First-principles data

| formula | space group | theory | energy above hull [meV/atom] | cohesive energy [eV/atom] | states at Fermi level [per eV per atom] | unenhanced Sommerfeld coefficient [mJ/(mol K²)] | density [g/cm³] |
|---|---|---|---|---|---|---|---|
| PdCu4 | P42/m, no. 84 | r2SCAN | 14 | 4.00 | 0.30 | 3.55 | 9.80 |